IrCaO3 (Pnma) by r²SCAN => formation energy -1.9 eV/atom
Ni2B (I4/mcm) by r²SCAN => formation energy -0.3 eV/atom; vs observed: formation enthalpy -63.8 kJ/mol (tetragonal, 298 K)
AlMn3Mo2 (Cmmm) by r²SCAN => formation energy 0.1 eV/atom
NaAsN2 (I-42d) by r²SCAN => formation energy -0.1 eV/atom
Ag3RhHfO5 (P31m) by r²SCAN => formation energy -1.4 eV/atom
W3Nb2Ta (P4/mmm) by SCAN => formation energy 0.0 eV/atom
GaBa2Te4 (P2_1/m) by DFT-LDA (remark: doubtful: it includes the strain energy of another functional's geometry) => formation energy -1.1 eV/atom
Ta6Ni7 (R-3m) by r²SCAN => formation energy -0.3 eV/atom
Ga3NPSb (Cm) by HSE (remark: doubtful: it includes the strain energy of another functional's geometry) => formation energy -0.2 eV/atom
YFe (Pnma) by GGA-PBEsol => formation energy 0.0 eV/atom
Sn3Nb (Imm2) by r²SCAN => formation energy 0.0 eV/atom
Zr2IrRh3 (R-3m) by PET-OMat-S (machine-learned potential) => formation energy -0.6 eV/atom
InCa2N (R-3m) by r²SCAN => formation energy -0.8 eV/atom
CdCaRbBr5 (C2/c) by r²SCAN+rVV10 => formation energy -1.7 eV/atom
SnGe2C (P3m1) by r²SCAN (remark: doubtful: it includes the strain energy of another functional's geometry) => formation energy 1.1 eV/atom
Ir2TiZr (Cmcm) by r²SCAN => formation energy -1.0 eV/atom
AlCuMg2Se4 (I-42m) by PBEsol+D3 (remark: doubtful: it includes the strain energy of another functional's geometry) => formation energy -0.9 eV/atom
Ni2YGe2 (I4/mmm) by r²SCAN => formation energy -0.7 eV/atom
Ta3Ge2Sn (P3m1) by DFT-LDA => formation energy 0.4 eV/atom
TaHfN (P4/nmm) by r²SCAN => formation energy -1.3 eV/atom
VPt12Zn3 (P4/mmm) by HSE (remark: doubtful: it includes the strain energy of another functional's geometry) => formation energy -0.5 eV/atom
SrAg2SiS4 (I222) by r²SCAN => formation energy -1.0 eV/atom
CuMgKSe2 (P2/c) by DFT-LDA (remark: doubtful: it includes the strain energy of another functional's geometry) => formation energy -0.8 eV/atom
MoZn4N4 (P1) by r²SCAN => formation energy -0.3 eV/atom
Cu3ScSi2 (Immm) by r²SCAN => formation energy -0.4 eV/atom
BSe2 (P2_1/c) by r²SCAN+rVV10 => formation energy -0.2 eV/atom
KCsSb (Pnma) by r²SCAN+rVV10 => formation energy -0.6 eV/atom
K3CaAs2O8 (C2/m) by r²SCAN => formation energy -2.0 eV/atom
La2Cs2SSe3 (P3m1) by PET-MAD-S 1.6 (machine-learned potential) => formation energy -2.1 eV/atom
CrC (Cmcm) by HSE => formation energy 0.9 eV/atom
Al2InMgSr (Imm2) by r²SCAN => formation energy -0.3 eV/atom
V2WFe (Pmma) by r²SCAN => formation energy 0.0 eV/atom